{"compound": "RbNb2PSe10", "space_group": "Pc", "method": "r2SCAN+rVV10", "bulk modulus B [GPa]": 22}